Calculated properties

CaLaNi10 (space group P-4m2)
functional: r2SCAN meta-GGA
unit-cell volume (12 atoms): 162.8 Å³

Au<sub>4</sub>BiSb (space group F-43m, no. 216)
functional: r2SCAN meta-GGA
unit-cell volume (24 atoms): 509.0 Å³
volume per atom: 21.21 Å³

Sr<sub>2</sub>ScSbO<sub>6</sub> (space group P2<sub>1</sub>/c, no. 14)
functional: r2SCAN meta-GGA
unit-cell volume: 260.6 Å³
number of atoms in the cell: 20

MnFe3N4 (space group Pmm2)
functional: r2SCAN meta-GGA
unit-cell volume: 74.86 Å³
number of atoms in the cell: 8
volume per atom: 9.358 Å³

B<sub>4</sub>PAsSb<sub>2</sub> (space group R3m, no. 160)
functional: HSE06 hybrid DFT
unit-cell volume (hexagonal axes): 364.4 Å³
number of atoms in the cell: 24

Mg<sub>5</sub>ZnSe<sub>6</sub> (space group R3, no. 146)
functional: SevenNet-l3i5 (machine-learned potential)
unit-cell volume (hexagonal axes): 953.9 Å³
number of atoms in the cell: 36

Ca<sub>2</sub>CdTeO<sub>6</sub> (space group R3, no. 146)
functional: DFT-LDA
unit-cell volume (hexagonal axes): 378.2 Å³
number of formula units Z: 3

titanium monoxide (TiO) (space group P-6m2, no. 187)
functional: MS-PBEl
unit-cell volume: 19.62 Å³
number of formula units Z: 1
volume per atom: 9.808 Å³

YAuZnAl2 (space group I4mm)
functional: DFT (PBEsol)
unit-cell volume: 186.3 Å³
number of formula units Z: 2

NaTlO (space group R3m, no. 160)
functional: r2SCAN meta-GGA
unit-cell volume (hexagonal axes, Z = 3): 180.5 Å³

CuPdS<sub>6</sub> (space group P-1, no. 2)
functional: r2SCAN+rVV10
unit-cell volume (Z = 1): 156.0 Å³

K<sub>2</sub>TeBr<sub>2</sub>Cl<sub>4</sub> (space group I4/m, no. 87)
functional: r2SCAN+rVV10
unit-cell volume: 532.3 Å³
number of formula units Z: 2
volume per atom: 29.57 Å³

K<sub>3</sub>LaU<sub>2</sub>S<sub>6</sub> (space group C2/m, no. 12)
functional: r2SCAN+rVV10
unit-cell volume: 661.7 Å³
number of formula units Z: 2

Li<sub>3</sub>Au<sub>8</sub> (space group C2/m, no. 12)
functional: DFT (PBEsol)
unit-cell volume (22 atoms): 351.2 Å³

Rb<sub>2</sub>Na<sub>2</sub>SI<sub>2</sub> (space group I4/mmm, no. 139)
functional: r2SCAN+rVV10
unit-cell volume: 524.4 Å³
number of atoms in the cell: 14

Fe<sub>3</sub>W (space group Pm-3m, no. 221)
functional: r2SCAN meta-GGA
remark: doubtful
unit-cell volume: 47.89 Å³
number of formula units Z: 1

Hg2Cd3S5 (space group R3m)
functional: Stillinger-Weber (force field)
unit-cell volume (hexagonal axes, 30 atoms): 748.7 Å³

FeMnO<sub>3</sub> (space group R-3, no. 148)
functional: SevenNet-l3i5 (machine-learned potential)
unit-cell volume (hexagonal axes, 30 atoms): 323.1 Å³
volume per atom: 10.77 Å³

HfCuNi<sub>3</sub>Zn (space group R3m, no. 160)
functional: PET-OMat-S (machine-learned potential)
unit-cell volume (hexagonal axes): 233.8 Å³
number of atoms in the cell: 18

Ti<sub>5</sub>MoAl<sub>2</sub>C<sub>4</sub> (space group P-3m1, no. 164)
functional: HISS
unit-cell volume (Z = 1): 147.5 Å³

K<sub>2</sub>HfBrI<sub>5</sub> (space group I4mm, no. 107)
functional: r2SCAN meta-GGA
unit-cell volume: 751.5 Å³
number of atoms in the cell: 18
volume per atom: 41.75 Å³

BaSn<sub>2</sub>Sb<sub>2</sub> (space group P-3m1, no. 164)
functional: r2SCAN+rVV10
unit-cell volume: 181.1 Å³
number of formula units Z: 1

SbAs<sub>3</sub>Se<sub>6</sub> (space group P2<sub>1</sub>/m, no. 11)
functional: r2SCAN+rVV10
unit-cell volume: 513.2 Å³
number of atoms in the cell: 20

In4AlSb5 (space group I-4)
functional: r2SCAN meta-GGA
unit-cell volume: 678.6 Å³
number of atoms in the cell: 20